Calculated properties

Calculations on In2Sb2S3Te3 (R-3m) with rVV10 yield a conventional cell volume (hexagonal axes) of 841.9 Å³ and a number of atoms in the cell of 30.